crystal & symmetry & method & result \\
\hline
LiEuIr & Pnma & PBE+U & unit cell volume 246.7 Å³; number of formula units Z 4; volume per atom 20.56 Å³ \\
InLiS2 & Pna21 & optB88-vdW & volume of the conventional unit cell 367.5 Å³; number of atoms in the cell 16; volume per atom 22.97 Å³ \\
MgCs4As2 & R-3m & r²SCAN & cell volume V (hexagonal axes) 1033 Å³; number of atoms in the cell 21 \\
W3Nb2Ta & P2/m & GGA-PBEsol & unit cell volume (6 atoms) 98.68 Å³; volume per atom 16.45 Å³ \\
C10H18Br2N4Te2Sn & P-1 & PET-MAD-S 1.6+D3(BJ) (machine-learned potential) & volume of the conventional unit cell (37 atoms) 446.5 Å³; volume per atom 12.07 Å³ \\
AlIrNb & Cmcm & r²SCAN & cell volume V 370.1 Å³; number of atoms in the cell 24 \\
Ba4Te3Se & Pm-3m & PET-MAD-S 1.6+D3(BJ) (machine-learned potential) & unit cell volume (8 atoms) 328.9 Å³; volume per atom 41.12 Å³ \\
CuAu3Hf2 & P4mm & r²SCAN & unit cell volume (6 atoms) 105.4 Å³ \\
Tl2GeS3 & P-1 & HSEsol & cell volume V (12 atoms) 317.8 Å³ \\
ThCo2Sn2 & I4/mmm & r²SCAN & volume of the unit cell (Z = 2) 201.6 Å³ \\
GeI2 & P63mc & r2SCAN+rVV10 & volume of the unit cell 213.8 Å³; number of atoms in the cell 6 \\
Y4InN3 & P63/mmc & r²SCAN & unit-cell volume (Z = 2) 285.9 Å³ \\
LuInSe2 & R3m & GGA-PBEsol & unit-cell volume (hexagonal axes) 315.3 Å³; number of atoms in the cell 12 \\
Au2SrBaP2 & P-3m1 & HSE & cell volume V 146.1 Å³; number of atoms in the cell 6 \\
Sn3Ge4Si3 & Cm & GFN1-xTB (tight binding) & cell volume V (20 atoms) 508.1 Å³ \\
GeSiO4 & Cmmm & rigid-ion Morse (force field) & unit cell volume 106.4 Å³; number of formula units Z 2 \\
Pd2RaBaO6 & P3m1 & PBEsol0 & cell volume V 149.2 Å³; number of atoms in the cell 10 \\
zinc-blende CdTe & F-43m & PET-OMAD-S (machine-learned potential) & unit-cell volume 274.1 Å³; number of formula units Z 4 \\
MgV3O8 & P21/c & r2SCAN+U & conventional cell volume (Z = 4) 595.7 Å³; volume per atom 12.41 Å³ \\
FeCoNiAl & P4mm & GGA-PBEsol & conventional cell volume 45.30 Å³; number of atoms in the cell 4 \\
Cs2O8IBr & I-4m2 & DFT-LDA & unit cell volume 471.2 Å³; number of formula units Z 2 \\
InBaGeH & P3m1 & GGA-PBEsol & unit cell volume 91.23 Å³; number of atoms in the cell 4 \\
Ti2CaSrO6 & P4/mmm & GGA-PBE & unit cell volume 119.9 Å³; number of formula units Z 1 \\
Ge3MoN3 & P-6m2 & r²SCAN & cell volume V (Z = 2) 195.2 Å³; volume per atom 13.94 Å³ \\